r2SCAN gives Zn3LaGe2 (space group C2/m) an E_hull of 114 meV atom⁻¹, an E_coh per atom of 3.04 eV per atom, a DOS at the Fermi level of 0.34 per eV per atom, an unenhanced Sommerfeld coefficient γ of 4.86 mJ/(mol K²) and a ρ of 6.92 g/cc.

r2SCAN gives Al4AuScGe2 (space group R-3m) an E_hull of 0.0 meV atom⁻¹, an E_coh per atom of 4.13 eV per atom, a DOS at the Fermi level of 0.21 per eV per atom, an unenhanced Sommerfeld coefficient γ of 4.00 mJ/(mol K²), a ρ of 5.45 g/cc and a formation enthalpy with spin-orbit coupling of -0.454 eV per atom.

r2SCAN gives Ag7Se3S (space group Cm) an E_hull of 43 meV atom⁻¹, an E_coh per atom of 2.87 eV per atom, a DOS at the Fermi level of 0.38 per eV per atom, an unenhanced Sommerfeld coefficient γ of 9.7 mJ/(mol K²) and a ρ of 7.01 g/cc.

r2SCAN gives Au6Pd3Mn2 (space group C2/m) an E_hull of 12 meV atom⁻¹, an E_coh per atom of 3.85 eV per atom, a DOS at the Fermi level of 0.33 per eV per atom, an unenhanced Sommerfeld coefficient γ of 8.5 mJ/(mol K²), a ρ of 14.9 g/cc and a formation enthalpy with spin-orbit coupling of -0.290 eV per atom.